Computed values

Crystal  Symmetry  Functional  Result
K3OBr  P4/mbm  DFT (PBEsol)  cell volume (10 atoms) 275.1 Å³
Cu5Se3  P-3m1  r2SCAN+rVV10  unit cell volume (Z = 4) 548.2 Å³; volume per atom 17.13 Å³
AgCuO4Zn  Imma  DFT (r2SCAN)  conventional cell volume 339.6 Å³; number of atoms in the cell 28
La2MgO4  Cmce  DFT (r2SCAN)  unit cell volume 383.4 Å³; number of formula units Z 4
Os11IrSi12  P3  DFT (r2SCAN)  cell volume (24 atoms) 324.0 Å³; volume per atom 13.50 Å³
Ga3Mg2S6  P1  hybrid DFT (HSE06)  volume of the conventional unit cell 517.2 Å³; number of formula units Z 2
TaW2Si6  Fmmm  PET-OMat-S (machine-learned potential)  conventional cell volume 505.3 Å³; number of atoms in the cell 36
Al2SeTe  C2  hybrid DFT (HSE06)  cell volume V (24 atoms) 536.4 Å³
Cl6TeTl2  Fm-3m  DFT (PBE)  volume of the unit cell (Z = 4) 1124 Å³
orthorhombic thulium orthoferrite  -  DFT (LDA)  volume of the conventional unit cell 190.2 Å³; number of atoms in the cell 20
Bi3Br7Se  P3m1  r2SCAN+rVV10  volume of the unit cell (11 atoms) 372.8 Å³
Ag2CaIn  P4/mmm  DFT (PBEsol)  volume of the unit cell (Z = 1) 85.74 Å³; volume per atom 21.43 Å³